r2SCAN with HSE06 band edges gives La on Ca's site in SrCaSn [Pnma] (in the growth that favours it most) a formation energy (charge +1, Fermi level at VBM) of -0.37 eV and a formation energy (charge 0, Fermi level at VBM) of 0.29 eV.
r2SCAN with HSE06 band edges gives P on Al's site in InAl3P4 [P-43m] (in the growth that favours it most) a formation energy (charge +2, Fermi level at VBM) of -0.59 eV, a formation energy (charge +1, Fermi level at VBM) of 0.57 eV, a formation energy (charge 0, Fermi level at VBM) of 2.08 eV, a formation energy (charge -1, Fermi level at VBM) of 4.13 eV and a formation energy (charge -2, Fermi level at VBM) of 6.64 eV.
r2SCAN+rVV10 with HSE06 band edges predicts that S on O's site in C9H5CrNO4 [P21/c] (site 4e at 0.45 0.62 0.05, in equilibrium with the phases into which the crystal would decompose) (remark: further charges may be stable; Its formation energy is below zero at every Fermi level, so either the crystal takes up this defect in bulk, or a competing phase that would limit it isn't listed) has a formation energy (charge 0, Fermi level at VBM) of -0.33 eV.
r2SCAN with HSE06 band edges predicts that the Zr self-interstitial in Zr3SiO8 [I-42m] (at the allowed chemical potentials that minimize its formation energy) (remark: further charges may be stable) has a formation energy (charge +5, Fermi level at VBM) of -10.37 eV, a formation energy (charge +3, Fermi level at VBM) of -6.45 eV, a formation energy (charge +2, Fermi level at VBM) of -3.40 eV, a formation energy (charge +1, Fermi level at VBM) of 1.26 eV and a formation energy (charge 0, Fermi level at VBM) of 6.10 eV.
r2SCAN with HSE06 band edges gives a substitutional Ge impurity at the P site in SrCa4P8 [C2/m] (Wyckoff 4i, x = 0.45, y = 0, z = 0.34, growth conditions giving the defect its lowest formation energy) (remark: further charges may be stable) a formation energy (charge +1, Fermi level at VBM) of 0.82 eV and a formation energy (charge -1, Fermi level at VBM) of 1.11 eV.
r2SCAN+rVV10 with HSE06 band edges predicts that a Se-on-Cd antisite in Cd5SeS4 [R3m] (lattice site 3a (0 0 0.8), growth environment most favourable for its incorporation) (remark: further charges may be stable) has a formation energy (charge +2, Fermi level at VBM) of 1.50 eV, a formation energy (charge +1, Fermi level at VBM) of 1.48 eV, a formation energy (charge 0, Fermi level at VBM) of 1.82 eV, a formation energy (charge -1, Fermi level at VBM) of 3.36 eV and a formation energy (charge -2, Fermi level at VBM) of 5.01 eV.
r2SCAN with HSE06 band edges predicts that a Ca-on-Bi antisite in Ca2BiO2(AsO4) [Cmc21] (at the allowed chemical potentials that minimize its formation energy) has a formation energy (charge -1, Fermi level at VBM) of 2.25 eV.
r2SCAN with HSE06 band edges gives P on C's site in LiCa2C3H [P4/mbm] (site 4g at 0.36 0.86 0, in the growth that favours it most) a formation energy (charge +1, Fermi level at VBM) of 1.58 eV and a formation energy (charge -1, Fermi level at VBM) of 3.16 eV.
r2SCAN with HSE06 band edges predicts that a substitutional Sn impurity at the Bi site in Bi2Mg4O9 [P-3c1] (Δμ from equilibrium with the host's decomposition products) (remark: further charges may be stable) has a formation energy (charge +1, Fermi level at VBM) of 1.89 eV, a formation energy (charge 0, Fermi level at VBM) of 1.67 eV and a formation energy (charge -1, Fermi level at VBM) of 2.91 eV.
r2SCAN with HSE06 band edges gives a missing La atom in La2NBr2F [Ibam] (at the allowed chemical potentials that minimize its formation energy) (remark: further charges may be stable) a formation energy (charge +3, Fermi level at VBM) of -0.55 eV, a formation energy (charge +2, Fermi level at VBM) of 0.45 eV, a formation energy (charge +1, Fermi level at VBM) of 2.30 eV, a formation energy (charge 0, Fermi level at VBM) of 4.38 eV and a formation energy (charge -1, Fermi level at VBM) of 6.79 eV.
r2SCAN with HSE06 band edges predicts that a substitutional S impurity at the O site in delafossite CuRhO2 [R-3m] (at the allowed chemical potentials that minimize its formation energy) has a formation energy (charge 0, Fermi level at VBM) of 1.22 eV.
r2SCAN with HSE06 band edges gives an Al-on-Ga antisite in GaAlN2 [I-42d] (at the allowed chemical potentials that minimize its formation energy) a formation energy (charge 0, Fermi level at VBM) of -0.01 eV.
r2SCAN+rVV10 with HSE06 band edges predicts that a Mg-on-Ba antisite in BaMg5Bi4 [P-3m1] (at the allowed chemical potentials that minimize its formation energy) has a formation energy (charge 0, Fermi level at VBM) of 0.26 eV.
r2SCAN with HSE06 band edges predicts that a substitutional Sr impurity at the Ag site in CaAgScS3 [P21/m] (at the allowed chemical potentials that minimize its formation energy) has a formation energy (charge +1, Fermi level at VBM) of 2.18 eV and a formation energy (charge 0, Fermi level at VBM) of 3.72 eV.
r2SCAN+rVV10 with HSE06 band edges predicts that a missing Te atom in HgBeTe2 [I-42d] (at the allowed chemical potentials that minimize its formation energy) has a formation energy (charge +2, Fermi level at VBM) of 1.03 eV, a formation energy (charge +1, Fermi level at VBM) of 1.88 eV, a formation energy (charge 0, Fermi level at VBM) of 1.71 eV, a formation energy (charge -1, Fermi level at VBM) of 2.86 eV and a formation energy (charge -2, Fermi level at VBM) of 3.49 eV.
r2SCAN with HSE06 band edges gives a substitutional Co impurity at the Ca site in SrCa5S6 [C2/m] (Wyckoff position 4h (0, 0.17, 0.5), at the chemical potential limit most favourable to the defect) a formation energy (charge +2, Fermi level at VBM) of 0.86 eV, a formation energy (charge +1, Fermi level at VBM) of 0.99 eV, a formation energy (charge 0, Fermi level at VBM) of 1.35 eV and a formation energy (charge -1, Fermi level at VBM) of 3.49 eV.
r2SCAN+rVV10 with HSE06 band edges gives a missing Ag atom in Ag2CdSiTe2Se2 [C2] (at the allowed chemical potentials that minimize its formation energy) a formation energy (charge 0, Fermi level at VBM) of 0.57 eV and a formation energy (charge -1, Fermi level at VBM) of 0.64 eV.
r2SCAN+rVV10 with HSE06 band edges predicts that N on S's site in BaSnS3 [Pnma] (site 4c at 0.47 0.25 0.1, in the growth that favours it most) (remark: further charges may be stable) has a formation energy (charge +1, Fermi level at VBM) of 2.40 eV, a formation energy (charge 0, Fermi level at VBM) of 3.21 eV and a formation energy (charge -1, Fermi level at VBM) of 3.98 eV.
r2SCAN+rVV10 with HSE06 band edges predicts that a substitutional F impurity at the S site in Ge3SeS2 [P21/m] (crystallographic site 2e at (0.95, 0.25, 0.61), synthesis conditions most favoring the defect) has a formation energy (charge +1, Fermi level at VBM) of 0.77 eV and a formation energy (charge -1, Fermi level at VBM) of 1.60 eV.
r2SCAN with HSE06 band edges predicts that Sn on P's site in MgSnP2 [I-42d] (in the growth that favours it most) has a formation energy (charge +2, Fermi level at VBM) of 1.47 eV, a formation energy (charge +1, Fermi level at VBM) of 1.33 eV, a formation energy (charge 0, Fermi level at VBM) of 1.77 eV and a formation energy (charge -1, Fermi level at VBM) of 3.05 eV.
r2SCAN+rVV10 with HSE06 band edges gives a missing Se atom in Li2In2SiSe6 [Cc] (lattice site 4a (0.2 0.26 0.06), growth environment most favourable for its incorporation) (remark: further charges may be stable) a formation energy (charge +2, Fermi level at VBM) of -0.42 eV, a formation energy (charge +1, Fermi level at VBM) of 0.91 eV and a formation energy (charge 0, Fermi level at VBM) of 1.19 eV.
r2SCAN with HSE06 band edges gives Cl on O's site in MgCdO2 [R-3m] (in the growth that favours it most) (remark: further charges may be stable) a formation energy (charge 0, Fermi level at VBM) of 2.78 eV.
r2SCAN+rVV10 with HSE06 band edges predicts that a substitutional N impurity at the Se site in bismuth diselenide (BiSe2) [C2/m] (Wyckoff 4i, x = 0.39, y = 0, z = 0.93, growth conditions giving the defect its lowest formation energy) has a formation energy (charge +3, Fermi level at VBM) of 3.93 eV, a formation energy (charge +2, Fermi level at VBM) of 3.71 eV, a formation energy (charge +1, Fermi level at VBM) of 3.59 eV, a formation energy (charge 0, Fermi level at VBM) of 3.73 eV and a formation energy (charge -1, Fermi level at VBM) of 4.13 eV.
r2SCAN with HSE06 band edges predicts that O vacancy in WO3 [Pbcm] (site 4d at 0.5 0.74 0.25, in the growth that favours it most) (remark: further charges may be stable; The perfect crystal gains by a distortion that a defect or a carrier set off in another calculation, so it is probably unstable at 0 K, and these numbers are for the undistorted form) has a formation energy (charge +2, Fermi level at VBM) of -3.74 eV, a formation energy (charge +1, Fermi level at VBM) of -1.00 eV and a formation energy (charge 0, Fermi level at VBM) of 1.74 eV.